First-principles data

crednerite CuMnO2 was studied in r²SCAN0, where its conventional cell volume equals 91.12 Å³ and its number of formula units Z equals 2.
ThFeNi2Pt2 (space group Cmmm, #65) was studied in PBE, where its conventional cell volume equals 194.4 Å³ and its number of formula units Z equals 2.
ilmenite-type ZnGeO3 was studied in r2SCAN, where its conventional cell volume (hexagonal axes) equals 296.7 Å³, its number of formula units Z equals 6 and its volume per atom equals 9.890 Å³.
Within PBEsol, Ga7P2As5 (space group R3m) is found to have a conventional cell volume (hexagonal axes) of 919.8 Å³ and a number of formula units Z of 3.
Within MACE-MPA-0+D3(BJ) (machine-learned potential), BaLa2S4 (space group Fd-3m) is found to have a conventional cell volume (Z = 8) of 1855 Å³ and a volume per atom of 33.13 Å³.
ZrTi2GeO8 (space group Cmmm) was studied in rigid-ion Morse (force field), where its conventional cell volume equals 258.3 Å³, its number of formula units Z equals 2 and its volume per atom equals 10.76 Å³.
Within PET-OMAD-S (machine-learned potential), Nb3Au2 (space group I4/mmm, #139) is found to have a conventional cell volume of 172.4 Å³ and a number of atoms in the cell of 10.
Within r2SCAN, Ba4Mn3N6 (space group Pbcn, #60) is found to have a conventional cell volume of 895.4 Å³ and a number of atoms in the cell of 52.
BaSn2Cl6 (space group C2/m) was studied in optB86b-vdW, where its conventional cell volume equals 534.8 Å³ and its number of atoms in the cell equals 18.
Within PBEsol, Fe3Ga (space group Immm, #71) is found to have a conventional cell volume (Z = 2) of 92.76 Å³ and a volume per atom of 11.60 Å³.
MgNb2RuSe6 (space group Pm, #6) was studied in r²SCAN+rVV10, where its conventional cell volume equals 1587 Å³ and its number of atoms in the cell equals 80.
MgIn2Hf3Ir6 (space group Immm) was studied in r2SCAN, where its conventional cell volume (24 atoms) equals 398.5 Å³.
Within PET-OMat-S (machine-learned potential), TiTaSi2 (space group Immm) is found to have a conventional cell volume of 122.3 Å³ and a number of formula units Z of 2.
Within r2SCAN, CsRb2TaPo4 (space group I-42m, #121) is found to have a conventional cell volume (Z = 2) of 766.7 Å³.
TaCo (space group Pm-3m) was studied in PET-OMat-S (machine-learned potential) (remark: not the ground state), where its conventional cell volume equals 29.11 Å³ and its number of formula units Z equals 1.
Na3LiCe2O6 (space group C2/m, #12) was studied in r2SCAN, where its conventional cell volume equals 330.0 Å³ and its number of formula units Z equals 2.